First-principles data

[r2SCAN+rVV10] CsOH (P21/m): density-of-states mass of conduction electrons = 0.39 m0, effective density of states in the conduction band at 300 K = 6.1e+18 per cm³, energy separation to the next conduction band = 0.30 eV, effective mass of holes = 2.4 m0, valence band DOS mass = 5.1 m0, N_v at 300 K = 2.9e+20 per cm³
[r2SCAN+rVV10] HfPm2Cs2Te6 (C2/m): density-of-states mass of conduction electrons = 0.91 m0, effective density of states in the conduction band at 300 K = 2.2e+19 per cm³, energy separation to the next conduction band = 0.15 eV, effective mass of holes = 0.50 m0, valence band DOS mass = 1.1 m0, N_v at 300 K = 2.8e+19 per cm³
[DFT (r2SCAN)] EuCmV2O8 (I-4m2): density-of-states mass of conduction electrons = 17 m0, effective density of states in the conduction band at 300 K = 1.7e+21 per cm³, energy of the next same-spin conduction band above the lowest conduction band = 2.44 eV, effective mass of holes = 13 m0, valence band DOS mass = 14 m0, N_v at 300 K = 1.3e+21 per cm³
[DFT (r2SCAN)] Np2SrBaO6 (Cmmm): density-of-states mass of conduction electrons = 2.4 m0, effective density of states in the conduction band at 300 K = 9.5e+19 per cm³, energy of the next same-spin conduction band above the lowest conduction band = 0.04 eV, effective mass of holes = 2.5 m0, valence band DOS mass = 4.0 m0, N_v at 300 K = 2e+20 per cm³